DFT results

Within r2SCAN, FeCoP (P4/nmm) is found to have a states at the Fermi level per eV per atom of its element (Fe 3d) of 0.59, a states at the Fermi level per eV per atom of its element (Co 3d) of 0.36 and a states at the Fermi level per eV per atom of its element (P 3p) of 0.093.
Within r2SCAN, triclinic Ti2NbZn2 (#2) is found to have a states at the Fermi level per eV per atom of its element (Ti 3d) of 1.22, a states at the Fermi level per eV per atom of its element (Nb 4d) of 0.73 and a states at the Fermi level per eV per atom of its element (Zn 3d) of 0.021.
triclinic CaYbC2Br (#2) was studied in r2SCAN, where its states at the Fermi level per eV per atom of its element (Ca 3d) equals 0.49, its states at the Fermi level per eV per atom of its element (Yb 5d) equals 0.57, its states at the Fermi level per eV per atom of its element (Yb 4f) equals 0.53, its states at the Fermi level per eV per atom of its element (C 2p) equals 0.31 and its states at the Fermi level per eV per atom of its element (Br 4p) equals 0.039.
Within r2SCAN, cubic ZrSi64 (#215) is found to have a states at the Fermi level per eV per atom of its element (Zr 4d) of 1.32 and a states at the Fermi level per eV per atom of its element (Si 3p) of 0.062.
Within r2SCAN, Mn3Ir (P21/m) is found to have a states at the Fermi level per eV per atom of its element (Mn 3d) of 0.42 and a states at the Fermi level per eV per atom of its element (Ir 5d) of 0.32.
Within r2SCAN+rVV10, orthorhombic BaSr3Pt (#36) is found to have a states at the Fermi level per eV per atom of its element (Ba 5d) of 0.93, a states at the Fermi level per eV per atom of its element (Sr 4d) of 0.47 and a states at the Fermi level per eV per atom of its element (Pt 5d) of 0.041.
orthorhombic Mg5InSn6 (#71) was studied in r2SCAN, where its states at the Fermi level per eV per atom of its element (In 5s) equals 0.15, its states at the Fermi level per eV per atom of its element (In 5p) equals 0.23, its states at the Fermi level per eV per atom of its element (Sn 5s) equals 0.070 and its states at the Fermi level per eV per atom of its element (Sn 5p) equals 0.41.
Within r2SCAN, SrNiGe3 (I4mm) is found to have a states at the Fermi level per eV per atom of its element (Sr 4d) of 0.16, a states at the Fermi level per eV per atom of its element (Ni 3d) of 0.41, a states at the Fermi level per eV per atom of its element (Ge 4s) of 0.046 and a states at the Fermi level per eV per atom of its element (Ge 4p) of 0.30.